First-principles data

formula  space group  method  remark  net moment [μB per atom]  lab value
Ca2Be2AsP3  Pm  DFT-r2SCAN  -  0.0  -
LiMgSn  P6$_{3}$/mmc  r2SCAN+rVV10  -  0.0  -
ReAsTe  Pmn2$_{1}$  DFT-r2SCAN  -  0.0  -
Cs$_{3}$Co$_{2}$O$_{5}$  P1  r2SCAN+U  -  0.1  -
tetragonal KPN₂  I4̄2d  DFT-r2SCAN  -  0.0  -
Ca$_{4}$PbO$_{5}$  P2$_{1}$/m  r2SCAN+rVV10  -  0.0  -
LaPtAl  Pbcm  DFT-r2SCAN  -  0.0  -
MnIrAs  Pnma  DFT-r2SCAN  -  1.3  -
Eu$_{2}$BN$_{2}$Br  R$\bar{3}$m  DFT-r2SCAN  the magnetic order is undecided  2.3  -
HgAu2Se2  C2/m  r2SCAN+rVV10  -  0.0  -
K$_{2}$Zn$_{2}$O$_{3}$  P2$_{1}$/c  DFT-r2SCAN  -  0.0  -
Mn$_{9}$O$_{8}$Cl$_{2}$  C2/m  r2SCAN+U  -  0.3  -
Tl$_{2}$HgO$_{2}$  Cmce  rev-vdW-DF2  -  0.0  -
LaMnSi  P4/nmm  DFT-PBE  -  0.6  saturation moment per atom = 0.08 μB (PbFCl type)
Fr$_{2}$HfCl$_{6}$  P$\bar{3}$1m  HSEsol  -  0.0  -
NH$_{4}$H$_{2}$PBr$_{2}$  C2/m  r2SCAN+D4  -  0.0  -
La$_{2}$IO$_{6}$Cl  P2$_{1}$/c  DFT-r2SCAN  -  0.0  -
elpasolite Cs$_{2}$NaLuCl$_{6}$  -  DFT-r2SCAN  -  0.0  -
NbO2  P21/c  r2SCAN+rVV10  -  0.0  -
Li$_{2}$TiO$_{3}$ (lithium metatitanate)  Cmcm  DFT-PBE  -  0.0  -
Cs$_{5}$MnS$_{4}$  I$\bar{4}$  DFT-PBE  -  0.4  -
NbWO$_{5}$Cl  P2$_{1}$  r2SCAN+rVV10  -  0.0  -
CdO (cadmium monoxide)  Fm$\bar{3}$m  DFT-r2SCAN  -  0.0  -
Mg3In  I4/mmm  DFT-r2SCAN  -  0.0  -
LiOH·H$_{2}$O  C2/m  rev-vdW-DF2  -  0.0  -
BaBeSiO$_{4}$  P6$_{3}$  DFT-r2SCAN  -  0.0  -
Ba$_{2}$BiVO$_{6}$  Cmc2$_{1}$  DFT-PBEsol  -  0.0  -
AcSBr  Pbca  r2SCAN+rVV10  -  0.0  -
CaGaGe  P6$_{3}$/mmc  DFT-PBEsol  -  0.0  -
Pd$_{2}$PbSn$_{3}$  R3m  DFT-PBEsol  -  0.0  -
KCr$_{3}$O$_{8}$  P$\bar{3}$m1  DFT-r2SCAN  -  0.0  -
Ba3AsO  Pnma  r2SCAN+rVV10  -  0.0  -